PET-OMat-S (machine-learned potential) run on Zr₄Si₄Te₂SeS in #107 finished: cell volume V = 489.2 Å³, number of atoms in the cell = 24, volume per atom = 20.39 Å³
PBEsol run on Hf₆ScN in #15 finished: cell volume V (32 atoms) = 624.6 Å³
LDA run on ReTaSi in #189 finished: cell volume V (9 atoms) = 130.2 Å³
PBEsol run on IrBaP in #64 finished: cell volume V (24 atoms) = 577.8 Å³
r2SCAN+D3(BJ)-ATM run on Sn₂SrCs₂Se₄ in #12 finished: cell volume V = 625.3 Å³, number of formula units Z = 2, volume per atom = 34.74 Å³
r²SCAN run on Ni₅Rh₄Cr₄ in #87 finished: cell volume V (26 atoms) = 307.3 Å³, volume per atom = 11.82 Å³
r2SCAN+rVV10 run on NaInTa2S4 in R-3m finished: cell volume V (hexagonal axes) = 459.6 Å³, number of formula units Z = 3, volume per atom = 19.15 Å³
PBEsol run on Sn₃PbTe₂Se₂ in #65 finished: cell volume V = 470.4 Å³, number of formula units Z = 2